DFT results

formula & space group & case & theory & result \\
\hline
Mg$_4$Pd$_5$Bi & P4/mmm, No. 123 & - & r²SCAN & ⟨q$_{Bader}$⟩(Mg) 1.58 e; ⟨q$_{Bader}$⟩(Pd) -1.32 e; ⟨q$_{Bader}$⟩(Bi) 0.28 e \\
TiS3 & Cmcm & holes & HSE06 with spin–orbit coupling & peak relaxation-time-normalized power factor at 300 K 8.4 ×10¹⁰ W/(m K² s); peak relaxation-time-normalized power factor at 600 K 22 ×10¹⁰ W/(m K² s); peak relaxation-time-normalized power factor at 900 K 37 ×10¹⁰ W/(m K² s) \\
ZrNb$_2$C$_2$ & Immm, No. 71 & - & SCAN+rVV10 & electronic density of states near the Fermi level (within about 0.2 eV) 0.297 states/eV per atom \\
BaMgSbBr & P4/nmm, No. 129 & - & r²SCAN & ρ 4.63 g/cm³; energy above the convex hull of competing phases 66 meV per atom; cohesive energy (E$_{coh}$) 3.40 eV atom⁻¹ \\
Ga$_3$AsS$_3$ & Pmm2, No. 25 & - & TASK & calculated energy gap 2.41 eV \\
Hf$_2$Ir$_2$Au & P4/mbm, No. 127 & - & r²SCAN & imaginary part of the interband dielectric function at 3 eV 13; imaginary part of the interband dielectric function at 5 eV 12 \\
NbVRh$_6$ & P4/mmm, No. 123 & - & r²SCAN & abs(C$_Q$) for V 0.203 MHz; highest ν$_{NQR}$(V) 0.043 MHz \\
MgMnSnCl$_6$ & P$\bar{3}$1c, No. 163 & - & r²SCAN+U+rVV10 & convex hull distance ΔE$_{hull}$ 26 meV per atom; ρ 3.09 g/cm³; E$_{form}$ (SOC) -1.615 eV atom⁻¹ \\